Simulation summary

Task: estimate the r2SCAN result for WFe7C (I-4m2).
Answer: r²SCAN-calculated μ_0M_s 1.80 T